| Formula | Space group | System | Functional | Direction-averaged lattice contribution to the thermal conductivity at 300 K from Boltzmann transport theory at the r2SCAN level [W/(m·K)] | Lattice thermal conductivity along the least conductive direction at 300 K (BTE, r2SCAN) [W/(m·K)] | r2SCAN Boltzmann-transport lattice thermal conductivity anisotropy (highest/lowest direction) at 300 K | Mean relative phonon linewidth at 300 K (dispersion-corrected r2SCAN) [%] |
|---|---|---|---|---|---|---|---|
| tetragonal BeCdSe2 | I-42d, No. 122 | temperature: 300 | Boltzmann equation in r²SCAN+rVV10 | 7.35 | 6.35 | 1.24 | 0.9 |